Simulation summary

Calculations on C4H2CdN2O2 (C2/c) with r²SCAN+rVV10 yield a field gradient Vzz (Cd) of -10.3 ×10²¹ V/m² and a field gradient's asymmetry (Cd) of 0.39.

Calculations on CoRuAsO6 (P-31c) with r²SCAN+U yield a field gradient Vzz (Co) of 8.77 ×10²¹ V/m², a field gradient's asymmetry (Co) of 0.31, a quadrupole coupling size (Co) of 89.0 MHz, a highest NQR line (Co) of 18.9 MHz, a field gradient Vzz (Ru) of 3.44 ×10²¹ V/m² and a field gradient's asymmetry (Ru) of 0.10.

Calculations on Sr8Rh3NbO16 (I-42m) with DFT (r2SCAN) yield a field gradient Vzz (Nb) of 3.12 ×10²¹ V/m², a field gradient's asymmetry (Nb) of 0.00, a quadrupole coupling size (Nb) of 24.1 MHz and a highest NQR line (Nb) of 4.02 MHz.

Calculations on Ba3FeSn2O9 (P-3m1) with r²SCAN+U yield a field gradient Vzz (Fe) of 0.38 ×10²¹ V/m², a field gradient's asymmetry (Fe) of 0.00, a field gradient Vzz (Sn) of -0.89 ×10²¹ V/m² and a field gradient's asymmetry (Sn) of 0.00.